Calculated properties

PET-OMAD-S (machine-learned potential) gives body-centered cubic rubidium (pressure: 2 GPa) a K$_{0}$ of 8 GPa. When Rb (cubic, Im-3m) at ambient pressure is measured, the bulk modulus is 2.6 GPa (298 K).

DFT (PBEsol) predicts that CuPt-ordered InGaP$_{2}$ [R3m] has a K$_{0}$ of 73 GPa.

DFT (PBEsol) predicts that B2 PdCu [Pm-3m] has a K$_{0}$ of 185 GPa.

DFT (PBEsol) gives KLaO$_{2}$ [R-3m] a K$_{0}$ of 72 GPa.

DFT (r2SCAN) gives CrCoNi$_{3}$B$_{5}$ [Amm2] a K$_{0}$ of 290 GPa.

r2SCAN+U predicts that CoAl$_{3}$O$_{6}$ [R3] has a K$_{0}$ of 259 GPa.

PET-OMAD-S (machine-learned potential) predicts that Li2AgPb [F-43m] has a K$_{0}$ of 44 GPa.

DFT (LDA) gives half-Heusler MgNiSb [F-43m] a K$_{0}$ of 101 GPa.

DFT (PBEsol) predicts that NaInF2 [R-3m] has a K$_{0}$ of 50 GPa.

DFT (r2SCAN) gives CsNbO$_{3}$ (caesium niobate) [P-1] a K$_{0}$ of 29 GPa.

PET-OMat-S (machine-learned potential) gives Ru$_{3}$Rh [P-6m2] a K$_{0}$ of 282 GPa.

DFT (r2SCAN) gives TiTaCu$_{2}$ [Pmmm] a K$_{0}$ of 163 GPa.